CdMg3Se4 (Pmm2, no. 25) by HSE06 => cell volume V 215.5 Å³, number of formula units Z 1
Au8Pd4InBi3 (I4/mmm, no. 139) by PBEsol => volume of the conventional unit cell 589.3 Å³, number of atoms in the cell 32
TiAuZn2 (P4/mmm) by PBEsol => cell volume 60.97 Å³, number of atoms in the cell 4
In3Al6B2C (C2/m, no. 12) by r2SCAN => conventional cell volume (Z = 2) 421.3 Å³
Na2Mg(CO3)2 (R-3) by revTPSS => unit cell volume (hexagonal axes, 33 atoms) 351.1 Å³
InGa2BP4 (P3m1, no. 156) by MACE-MPA-0 (machine-learned potential) => conventional cell volume (8 atoms) 160.4 Å³, volume per atom 20.05 Å³
BaGaGe (P63/mmc, no. 194) by r2SCAN => unit-cell volume 334.4 Å³, number of atoms in the cell 12
LaMn2O4 (C2/c, no. 15) by PBE+U => cell volume (28 atoms) 370.7 Å³, volume per atom 13.24 Å³
HfTi3O8 (P-1, no. 2) by r2SCAN => unit cell volume 245.3 Å³, number of atoms in the cell 24
α-cristobalite SiO2 by non-SCC DFTB (tight binding) => cell volume V (Z = 4) 162.3 Å³
Pd8Cu2Al (C2/m) by r2SCAN => unit cell volume 312.4 Å³, number of formula units Z 2
Li3Pd2Ga (I41/amd, no. 141) by r2SCAN => unit cell volume 331.4 Å³, number of formula units Z 4
Ba2CuAuN (P21/m, no. 11) by r2SCAN+rVV10 => volume of the unit cell (Z = 2) 250.9 Å³
Ta6FeRu (C2/m, no. 12) by PBEsol => cell volume V 513.9 Å³, number of atoms in the cell 32
CuMnAm2O6 (P21/c, no. 14) by r2SCAN+U => unit cell volume (20 atoms) 230.4 Å³
Fe2CoPd3 (Cmmm, no. 65) by r2SCAN => cell volume V (12 atoms) 162.5 Å³